Computed values

Rh3TaSc2 (Cmmm, #65) / DFT (r2SCAN) / imaginary dielectric function ε2 (interband only) at 3 eV 12 / imaginary dielectric function ε2 (interband only) at 5 eV 14
Sn3Pt7 (C2/m, #12) / DFT (PBEsol) / electronic density of states near the Fermi level (within about 0.2 eV) 0.255 states/eV per atom / Voigt–Reuss–Hill shear modulus 57.82 GPa / Young's modulus (Voigt–Reuss–Hill average) 157.6 GPa / Poisson's ratio from the Hill-averaged bulk and shear moduli 0.363 / polycrystalline P-wave velocity 3.954 km/s / shear sound speed (polycrystalline) 1.833 km/s
CuAgSb2Se4 (Pmn21) / MACE-MPA-0 (machine-learned potential) / E_form -0.21 eV atom⁻¹
TaTi2ZrGe2 (P4mm, #99) / PET-OMat-S (machine-learned potential) / lowest zone-center optical phonon frequency (negative if imaginary) 100.0 1/cm
BiGaPd6 (P4/mmm, #123) / DFT (r2SCAN) / DOS(EF) (with SOC) 0.26 per eV per atom
Pd12CrSc3 (P4/mmm, #123) / DFT (r2SCAN) / EFG Vzz (Cr) -0.55 ×10²¹ V/m² / (Vxx − Vyy)/Vzz at the Cr site 0.00 / abs(CQ) for Cr 2.00 MHz / highest pure quadrupole resonance frequency of chromium 0.999 MHz
Hg2Au2YMg (P-3m1, #164), lattice fixed to that of MgYAu2Zn2 / PET-OMAD-S (machine-learned potential) (remark: without LO-TO splitting) / maximum zone-center phonon frequency (no LO-TO splitting) 254 1/cm
GaZnCu2Y4 (R-3m, #166) / DFT (r2SCAN) / cell length a 4.979 Å / lattice constant c 24.46 Å
chalcopyrite InAgS2 (I-42d, #122) / DFT (r2SCAN) (remark: signs depend on the cell's orientation) / second-order non-linear optical coefficient d14 13.8 pm/V
junction between In0.5Ga0.5As0.9375Sb0.0625 and In0.1875Ga0.8125As0.5625Sb0.4375 on a (001) InP substrate / HSE06+SOC / conduction-band edge of In0.1875Ga0.8125As0.5625Sb0.4375 above that of In0.5Ga0.5As0.9375Sb0.0625 0.317 eV / valence-band edge of In0.5Ga0.5As0.9375Sb0.0625 above that of In0.1875Ga0.8125As0.5625Sb0.4375 -0.304 eV / theoretical energy gap of In0.5Ga0.5As0.9375Sb0.0625 0.562 eV / theoretical energy gap of In0.1875Ga0.8125As0.5625Sb0.4375 0.576 eV
InO (I4/mmm, #139) / AFQMC / cohesive energy 4.202 eV atom⁻¹
AlCaAsO (P63mc, #186) / DFT (PBEsol) / Debye characteristic temperature from elastic data 434.2 K
SrPtAu (Imma) / DFT (r2SCAN) / DOS(EF) (with SOC) 0.22 per eV per atom
VZr3CN3 (P4/mmm, #123), lattice fixed to that of Zr3HfCN3 / DFT (r2SCAN) / electronic density of states near the Fermi level (within about 0.2 eV) 0.357 states/eV per atom / spin polarization near EF 41.64 % / maximum local spin moment 1.864 μ_B
MgNb2Rh3Bi3 (Cc) / DFT (r2SCAN) / E_above_hull 0.0 meV/atom / cohesive energy 4.59 eV atom⁻¹ / mass density 10.12 g/cm^3 / energy of formation including the spin-orbit interaction -0.349 eV atom⁻¹
SnPd6Sc (P4/mmm, #123) / DFT (r2SCAN) / plasma frequency 3.84 eV / Fermi velocity vF (rms) 5.68 ×10⁵ m/s / product of electrical resistivity ρ and carrier mean free path λ 21.0 ×10⁻¹⁶ Ω m² / minimum plasma frequency 3.74 eV / highest plasma frequency ωp in any direction 4.03 eV / figure of merit ρλ along the optimal transport axis 19.9 ×10⁻¹⁶ Ω m²